{"compound": "Zn8Se7S", "space_group": "F-43m", "system": "Se on S's site, in the growth that favours it most", "method": "r2SCAN with HSE06 band edges", "remark": "Its formation energy is below zero at every Fermi level, so either the crystal takes up this defect in bulk, or a competing phase that would limit it isn't listed", "formation energy (charge 0, Fermi level at VBM) [eV]": -0.14}
{"compound": "Ag2BiSbSe4", "space_group": "Imma", "system": "Se vacancy, site 8h at 0 0.0 0.25, in the growth that favours it most", "method": "r2SCAN with HSE06 band edges", "remark": "further charges may be stable", "formation energy (charge +2, Fermi level at VBM) [eV]": 0.65, "formation energy (charge +1, Fermi level at VBM) [eV]": 1.10, "formation energy (charge 0, Fermi level at VBM) [eV]": 0.92}
{"compound": "HgP2", "space_group": "Pna21", "system": "Ge on P's site, site 4a at 0.12 0.44 0.35, in the growth that favours it most", "method": "r2SCAN with HSE06 band edges", "formation energy (charge 0, Fermi level at VBM) [eV]": 1.26, "formation energy (charge -1, Fermi level at VBM) [eV]": 1.46}
{"compound": "NaO4RhZr", "space_group": "Imma", "system": "rhodium antisite on the sodium site, growth conditions giving the lowest defect formation energy", "method": "r2SCAN with HSE06 band edges", "remark": "further charges may be stable", "formation energy (charge +1, Fermi level at VBM) [eV]": 0.51, "formation energy (charge 0, Fermi level at VBM) [eV]": 2.10, "formation energy (charge -1, Fermi level at VBM) [eV]": 4.08, "formation energy (charge -2, Fermi level at VBM) [eV]": 6.26, "formation energy (charge -3, Fermi level at VBM) [eV]": 8.89, "formation energy (charge -4, Fermi level at VBM) [eV]": 11.38}
{"compound": "YCo3O6", "space_group": "C2/m", "system": "interstitial O, in equilibrium with the phases into which the crystal would decompose", "method": "r2SCAN with HSE06 band edges", "remark": "further charges may be stable", "formation energy (charge 0, Fermi level at VBM) [eV]": 2.40, "formation energy (charge -1, Fermi level at VBM) [eV]": 4.49, "formation energy (charge -2, Fermi level at VBM) [eV]": 7.18}
{"compound": "BiO6ScSr2", "space_group": "P2_1/c", "system": "manganese at the scandium position, growth conditions giving the lowest defect formation energy", "method": "r2SCAN with HSE06 band edges", "remark": "further charges may be stable", "formation energy (charge -1, Fermi level at VBM) [eV]": 3.93, "formation energy (charge -2, Fermi level at VBM) [eV]": 7.11, "formation energy (charge -3, Fermi level at VBM) [eV]": 10.30, "formation energy (charge -4, Fermi level at VBM) [eV]": 13.55}
{"compound": "BeN4Si2Zn", "space_group": "I-4", "system": "missing beryllium atom, growth conditions giving the lowest defect formation energy", "method": "r2SCAN with HSE06 band edges", "formation energy (charge -1, Fermi level at VBM) [eV]": 6.45, "formation energy (charge -2, Fermi level at VBM) [eV]": 8.48}
{"compound": "CaS3O10", "space_group": "P21/c", "system": "Ca vacancy, in the growth that favours it most", "method": "r2SCAN with HSE06 band edges", "remark": "further charges may be stable", "formation energy (charge -1, Fermi level at VBM) [eV]": 3.82, "formation energy (charge -2, Fermi level at VBM) [eV]": 6.68}